PET-OMAD-S (machine-learned potential) gives chalcopyrite ZnGeSb₂ ((001) in-plane biaxial strain of +3%, no out-of-plane cell relaxation) a wavenumber of the lowest-lying optical phonon at the Brillouin zone centre (negative if imaginary) of 60.13 cm-1.
r2SCAN+U gives CuRhO₂ (space group P6₃/mmc) a calculated density of 7.02 g/cm^3 and an E_hull (compound itself excluded from the hull) of -50 meV atom⁻¹.
r2SCAN predicts that MgSbS₂I (space group C2/m) (in the MgSbSe₂I lattice) has a computed band gap of 1.3 eV.
r2SCAN+U gives Cs₂Ni(NO₃)₄ (space group P1̄) a hole effective mass at 11° from the a* axis of 31 m₀.
r2SCAN gives Y₂Ag₁₅Zn₂ (space group R3̄m) a reflectivity (450 nm) of 58 %, a reflectivity (550 nm) of 75 %, a reflectivity (633 nm) of 81 % and a reflectivity (650 nm) of 81 %.
r2SCAN gives VNiPd (space group C2/m) a fractional change in magnetic moment per fractional change in volume of 7.19 and a hydrostatic bulk modulus of 192 GPa.
r2SCAN predicts that HfNiAs (space group Pnma) has a mean Bader atomic volume of hafnium of 13.8 Å^3, a mean Bader atomic volume of nickel of 12.7 Å^3 and a mean Bader atomic volume of arsenic of 18.4 Å^3.
HSE06+BSE gives SiP₂O₆F₂ (space group P3̄) ((0001) plane strained biaxially by +1.5%) a lowest direct exciton binding energy of 1.425 eV and a BSE refractive index at 589 nm of 1.603.
r2SCAN shifted to the HSE06 gap gives ZnSnTeO₆ (space group P3̄1c) a n(0) of 2.00, an electronic contribution to the dielectric constant of 4.02, a refractive index at a wavelength of 589 nm of 2.06, a long-wavelength Δn of 0.046, a birefringence at 589 nm of 0.037 and a threshold energy for direct absorption of 1 per micrometer of 2.90 eV.
r2SCAN gives Sr₄Mg₃Ir₂ (space group C2/m) a L* (CIELAB colour) of 74, a CIELAB a* of 3, a yellowness (b*) of 5 and a CIE 1976 a,b chroma of 6.
r2SCAN gives the V_Y⁰ defect in YCo₂In (space group Pmma) (Y-rich chemical potentials) a formation energy without structural relaxation of 2.86 eV and a change in total magnetization of 0.5 μ_B.
r2SCAN gives a (100) slab of Ti₄Fe₅Al (space group P4/mmm) (Ti₄Al-terminated, with 5 Fe beneath) a WF of 4.0 eV.
r2SCAN predicts that MgPt₃Si (space group Cm) has a ρλ product along the least favorable axis of 29.2 ×10⁻¹⁶ Ω m².
r2SCAN+rVV10 predicts that EuPSe₃ (space group P2₁/c) (at a temperature of 300 K) has a κL along a in a single 100 nm grain of 0.77 W/m-K, a lattice thermal conductivity κL of an individual 100 nm crystallite along the b axis of 0.81 W/m-K and a grain-interior phonon thermal conductivity parallel to c at 100 nm grain size of 0.99 W/m-K.
r2SCAN with HSE06 band edges predicts that the Y_Cd defect in CdPdF₆ (space group R3̄) (remark: further charges may be stable) has a N_unpaired (q = +1) of 0.00 and a N_unpaired (q = 0) of 1.
r2SCAN predicts that ordered MgIn₁.₇₅Ga₀.₂₅ (space group P1̄) has a D(EF) of 0.37 per eV per atom.
PBEsol predicts that FeMnCo₂Ni₈ (space group P3̄1m) has a net magnetization of 1.1 Bohr magnetons per atom.
r2SCAN predicts that SrAlON (space group Pca2₁) has a mean Bader charge on strontium atoms of 1.54 e, a mean Bader charge on aluminum atoms of 2.49 e, a mean Bader charge on oxygen atoms of -1.63 e and a mean Bader charge on nitrogen atoms of -2.40 e.
r2SCAN+rVV10 with HSE06 band edges predicts that the O_I defect in RbI₃ (space group Pnma) (Wyckoff position 4c at (0.34, 0.25, 0.35), chemical potentials set by the host's decomposition phases) has an E_form (EF at midgap) of 1.97 eV.
r2SCAN gives YSbO₄ (space group I4₁/a) a computed band gap of 3.3 eV.
optB88-vdW gives GdRh (space group Pm3̄m) a net magnetization of 3.5 Bohr magnetons per atom. Experiment gives GdRh (phase not stated) a saturation moment per atom of 3.3 μB (4.2 K).
r2SCAN gives filled skutterudite CaRu₄As₁₂ an interband part of Im ε(ω) at a photon energy of 0.5 eV of 38, an interband part of Im ε(ω) at a photon energy of 0.75 eV of 22, an interband part of Im ε(ω) at a photon energy of 1 eV of 11, an interband part of Im ε(ω) at a photon energy of 1.25 eV of 9.7, an interband part of Im ε(ω) at a photon energy of 1.5 eV of 7.0 and an interband part of Im ε(ω) at a photon energy of 2 eV of 8.2.
r2SCAN predicts that SrPu₂O₈ (space group C2/m) has a computed band gap of 1.2 eV.
LDA predicts that the Ge_Al defect in B2 CoAl (space group Pm3̄m) (substituted fraction x = 1/16) (remark: doubtful: it includes the strain energy of another functional's geometry) has a substitutional energy of 0.8 eV.